Simulation summary

AM05 predicts that Ni3Si (I4/mmm, #139) has a volume of the unit cell of 82.84 Å³ and a number of formula units Z of 2.
r2SCAN+rVV10 gives Na2SiTeSe2 (Cmc21, #36) a volume of the conventional unit cell of 725.3 Å³ and a number of atoms in the cell of 24.
hybrid DFT (HSE06) predicts that AgGa3P2Se2 (P-4m2, #115) has a unit cell volume (8 atoms) of 180.8 Å³.
DFT-PBEsol predicts that PbHfSe3 (Pm-3m, #221) has a unit-cell volume (5 atoms) of 134.7 Å³ and a volume per atom of 26.95 Å³.